Q: What does r²SCAN+rVV10 give for SbAsSe3 (C2/m) (remark: doubtful: it includes the strain energy of another functional's geometry)?
A: The energy of formation is -0.2 eV/atom.

Q: What does r²SCAN+rVV10 and r²SCAN give for InGaSeS (P-3m1)?
A: The strongest infrared line is 262 cm-1, the strongest infrared line's intensity is 470 km/mol, the total infrared intensity is 783 km/mol and the highest polar longitudinal frequency is 302 cm-1.

Task: estimate the DFT-r2SCAN result for Pt4Ga3Ge (Pm).
Answer: elastic constant (C11) 313 GPa, elastic constant (C12) 136 GPa, elastic constant (C13) 128 GPa, elastic constant (C22) 120 GPa, elastic constant (C23) 91.7 GPa and elastic constant (C33) 139 GPa

Q: What does r²SCAN+rVV10 give for SrCa2ScSe4 (P2/m)?
A: The states at the Fermi level per eV per atom of its element (Sr 4d) is 0.25, the states at the Fermi level per eV per atom of its element (Ca 3d) is 0.23, the states at the Fermi level per eV per atom of its element (Sc 3d) is 1.74 and the states at the Fermi level per eV per atom of its element (Se 4p) is 0.038.

Q: What does DFT-r2SCAN give for Ni3ZnSi5 (C2/c)?
A: The plasma frequency is 5.29 eV, the rms Fermi velocity is 7.94 ×10⁵ m/s, the resistivity times mean free path is 15.7 ×10⁻¹⁶ Ω m², the lowest plasma frequency is 4.72 eV, the highest plasma frequency is 5.85 eV and the resistivity times mean free path along best axis is 13.4 ×10⁻¹⁶ Ω m².

Q: What does r²SCAN+rVV10 give for Cs2BeTiS4 (Fddd)?
A: The electron mass (along a) is 0.85 m_e, the electron mass (along b) is 3.4 m_e and the electron mass (along c) is 3.7 m_e.

Q: What does r²SCAN+rVV10 give for C14H14BrNO4 (P21)?
A: The energy of formation is -0.2 eV/atom.

Task: estimate the HSE06 + SOC result for free holes in iridium triarsenide (Im-3).
Answer: Seebeck coefficient at 900 K (doping 1e+18 per cm³) 330 μV/K, Seebeck coefficient at 900 K (doping 1e+19 per cm³) 178 μV/K and Seebeck coefficient at 900 K (doping 1e+20 per cm³) 67 μV/K

Q: What does DFT-HSE06 give for neutral v_{Sr} in SrAlSi2 (P-3m1) (32-atom cell)?
A: The density of states within about 0.4 eV of the Fermi level is 0.182 states/eV per atom.

Q: What does DFT-r2SCAN give for ordered PdGe0.5Si0.5 (Pmn21)?
A: The states at the Fermi level is 0.25 per eV per atom.

Q: What does r²SCAN+rVV10 give for orthorhombic Ga2Se3 (Imm2) (at 600 K)?
A: The median speed (heat carriers along the worst direction) is 1.3 km/s and the median lifetime (heat carriers along the worst direction) is 14 ps.

Q: What does DFT-HSE06 give for Li3SeH (Pm-3m) (+0.5% biaxial strain in the (111) plane)?
A: The volume is 12 Å³/atom.